Simulation summary

compound	space group	functional	result
Mg$_{5}$S$_{3}$Se$_{2}$	I$\bar{4}$m2, no. 119	LDA	volume 23.7 Å³/atom
MgPd$_{4}$Zn$_{2}$Sn	P4/mmm, no. 123	r²SCAN	resistivity times mean free path along worst axis 11.5 ×10⁻¹⁶ Ω m²
AuCuSb$_{2}$Se$_{4}$	I$\bar{4}$, no. 82	r2SCAN+D3(BJ)	formation energy 0.05 eV/atom
Ba$_{7}$MgNb$_{16}$O$_{48}$	Fmm2, no. 42	r2SCANh	calculated band gap with spin-orbit coupling 3.58 eV; density 5.39 g/cm³; energy above competing phases 50 meV/atom